At the r²SCAN0 level, Hf2ZrO6 [I4/m] shows a total (electronic + ionic) dielectric constant of 13.

According to PET-MAD-S 1.6 (machine-learned potential), hexagonal V4SnC2Se [P-6m2] has a lowest ω_opt(Γ) (< 0 if imaginary) of 84.26 cm^-1.

According to DFT (r2SCAN), tetragonal Hf4WIn3 [P4/mmm] has a shortest Hf–W bond length of 2.82 Å and a shortest Hf–In bond length of 3.06 Å.

According to r²SCAN+rVV10, the (11-20) surface of MoAgAsS [P3m1] has a surface formation energy of 1.6 J/m2.

At the DD-r²SCANH level, tetragonal GeCl4 [I-42m] shows a computed direct band gap of 8.529 eV.

At the r²SCAN+rVV10 level, a neutral Al-site vacancy in cubic InAl3Sb4 [P-43m] (in the aluminum-rich limit) shows a ΔE_f without atomic relaxation of 3.39 eV.

According to DFT (r2SCAN), monoclinic ErS2 [P2_1/c] has an average LO phonon energy of 30 meV.

At the DFT (r2SCAN) level, orthorhombic Fe5Sb4 [Imm2] shows a DOS at E_F with SOC of 0.40 per eV per atom.

At the hybrid DFT (HSE06) level, a Hf-site vacancy complexed with substitutional F on the O site in monoclinic HfO2 (remark: the host may rearrange around F_O–v_Hf(-1)) shows a metastable charge-state transition level (-1/-2) referenced to the VBM of 1.91 eV and a metastable charge-state transition level (-1/-2) under the CBM of 3.77 eV.

At the r²SCAN+rVV10 level, tetragonal AgIn3As2S2 [P-4m2] (remark: may be too low, without LO-TO splitting) shows a frequency of the highest phonon mode of 305 cm^-1.

According to hybrid DFT (HSE06), orthorhombic VS2 [Fmm2] has a computed bandgap of 0.7 eV.

At the HSEsol+SOC level, hexagonal Zr3PdNiCuAl3 [P-6] (+1.5% (11-20) biaxial strain) shows a computed bandgap of 0.0 eV.

According to r²SCAN + spin-orbit coupling, monoclinic Cu2HfS3 [P2_1/m] (remark: The undoped crystal's own electrons and holes change the coefficient by 10 μV/K or more up to 10¹⁸ per cm³ at 600 K and up to 10¹⁹ at 900 K, and the second set's often at heavier doping and lower temperature too. Those values hang on the gap, and on giving electrons and holes the same relaxation time. r2SCAN usually makes a gap too narrow) has a thermopower of the undoped material at 600 K assuming DOS-proportional scattering of 345 μV K⁻¹ and a thermopower of the undoped material at 900 K assuming DOS-proportional scattering of 99 μV K⁻¹.

According to hybrid DFT (HSE06), N on S's site in Li2CdSnS4 [Pmn21] (site 2a at 0 0.68 0.63) has a charge-state transition level (+3/+2) referenced to the VBM of 0.21 eV, a charge-state transition level (+3/+2) under the CBM of 2.86 eV, a charge-state transition level (0/-1) referenced to the VBM of 1.41 eV and a charge-state transition level (0/-1) under the CBM of 1.66 eV.

According to DFT (r2SCAN), AgScSe2 [P-3m1] has an electron–LO-phonon coupling constant α_e of 1.03, an electron-polaron binding energy E_b of 27 meV, a polaron-renormalized electron effective mass of 0.73 m_e, a Fröhlich coupling constant α for holes of 0.768, a hole-polaron binding energy E_b of 20 meV and a hole polaron effective mass of 0.43 m_e.

At the r²SCAN+rVV10 level, trigonal SnTe2 [P-3m1] (remark: metallic, and in good metals electrons carry most of the heat) shows a bulk/shear modulus ratio of 2.26, a longitudinal sound velocity v_L of 2.49 km s⁻¹, a shear sound velocity of 1.31 km s⁻¹, an average sound velocity of 1.47 km s⁻¹, a Debye temperature of 137 K and a lower limit of lattice thermal conductivity of 0.28 W m⁻¹ K⁻¹.